DFT results

[BEEF-vdW] K₃BP₂ in C2/c: volume of the conventional unit cell (Z = 4) = 723.7 Å³
[MS1] BaCaF₂Br₂ in P4mm: volume of the conventional unit cell = 138.8 Å³, number of formula units Z = 1, volume per atom = 23.13 Å³
[MACE-MPA-0+D3(BJ) (machine-learned potential)] LiCuHf₂Se₅ in Cmcm: volume of the conventional unit cell = 756.7 Å³, number of atoms in the cell = 36, volume per atom = 21.02 Å³
[DFT (PBEsol)] HgO (mercuric oxide) in R3m: volume of the conventional unit cell (hexagonal axes, 18 atoms) = 314.2 Å³
[SevenNet-0 (machine-learned potential)] Ba₂Mg₃O₅ in Immm: volume of the conventional unit cell (20 atoms) = 295.5 Å³, volume per atom = 14.78 Å³
[EAM (force field)] TiMoAl₄ in F222: volume of the conventional unit cell = 411.3 Å³, number of atoms in the cell = 24
[optPBE-vdW] GeBi₂Te₄ in R3̄m: volume of the conventional unit cell (hexagonal axes, Z = 3) = 717.1 Å³, volume per atom = 34.15 Å³
[MACE-MPA-0 (machine-learned potential)] Ag2Cu3InSn2 in Pm: volume of the conventional unit cell = 150.1 Å³, number of atoms in the cell = 8
[DFT (r2SCAN)] CuAsP in P2₁/c: volume of the conventional unit cell = 213.5 Å³, number of formula units Z = 4
[HSE06+D3] CaBi2S4 in R-3m: volume of the conventional unit cell (hexagonal axes) = 535.0 Å³, number of formula units Z = 3
[DFT (r2SCAN)] OsPtAg in R3̄m: volume of the conventional unit cell (hexagonal axes) = 276.5 Å³, number of atoms in the cell = 18, volume per atom = 15.36 Å³
[r2SCAN+rVV10] Tl₄MgI₆ in Im3̄m: volume of the conventional unit cell = 945.8 Å³, number of atoms in the cell = 22, volume per atom = 42.99 Å³
[DFT-LDA] Sn₂TeS₂ in C2/m: volume of the conventional unit cell = 495.6 Å³, number of formula units Z = 4
[MACE-MPA-0 (machine-learned potential)] Sc₆Ir₅ in Immm: volume of the conventional unit cell (Z = 2) = 398.6 Å³
[LAK] Ba₄SiP₄ in P4̄2₁c: volume of the conventional unit cell (Z = 2) = 594.9 Å³
[DFT-LDA] ScZrGa in P4/nmm: volume of the conventional unit cell (Z = 2) = 115.7 Å³, volume per atom = 19.28 Å³
[DFT (PBE)] ordered Sc₀.₂₅In₀.₅Ga₀.₂₅N in P3m1: volume of the conventional unit cell = 117.2 Å³, number of atoms in the cell = 8
[r2SCAN+rVV10] BiVI5Br in Cc: volume of the conventional unit cell (32 atoms) = 1214 Å³
[DFT (PBEsol)] BaCaCuO₃ in C2/m: volume of the conventional unit cell (24 atoms) = 342.5 Å³
[DFT (r2SCAN)] VTaMnGe in F4̄3m (remark: doubtful: a missing or small moment may come from starting with too little spin, or none): volume of the conventional unit cell (Z = 4) = 222.4 Å³
[DFT (r2SCAN)] TaVPt₆ in P4/mmm: volume of the conventional unit cell = 121.8 Å³, number of formula units Z = 1
[r2SCAN+D4+SOC] AgCuIn₂Se₂Te₂ in C2: volume of the conventional unit cell = 460.0 Å³, number of atoms in the cell = 16, volume per atom = 28.75 Å³
[r2SCAN+rVV10] Li₂NiF₆ in P4₂/mnm: volume of the conventional unit cell (Z = 2) = 173.9 Å³, volume per atom = 9.660 Å³
[DFT-LDA] SrAg₃Ga₂ in P6/mmm: volume of the conventional unit cell = 116.5 Å³, number of atoms in the cell = 6
[MACE-MPA-0 (machine-learned potential)] BaLa₂SnO₆ in R3: volume of the conventional unit cell (hexagonal axes, 30 atoms) = 524.0 Å³
[DFT (r2SCAN)] RbNaMg₂F₆ in I4mm: volume of the conventional unit cell = 254.4 Å³, number of formula units Z = 2
[SevenNet-l3i5 (machine-learned potential)] LiAgGeN₂ in P4̄m2: volume of the conventional unit cell (Z = 1) = 63.81 Å³
[DFT (r2SCAN)] Zr₂Si (dizirconium silicide) in Pnma: volume of the conventional unit cell (Z = 4) = 238.3 Å³
[PBE+D3(BJ)] Sn3ZnO4 in P4mm: volume of the conventional unit cell (8 atoms) = 137.6 Å³
[r2SCAN+rVV10] KCdSb in P4/nmm: volume of the conventional unit cell (Z = 2) = 188.2 Å³, volume per atom = 31.37 Å³
[r2SCAN+U] Ni₃O₄ in Cmmm: volume of the conventional unit cell (Z = 2) = 138.7 Å³
[DFT (r2SCAN)] TiMoGa in I4/mmm: volume of the conventional unit cell = 192.8 Å³, number of formula units Z = 4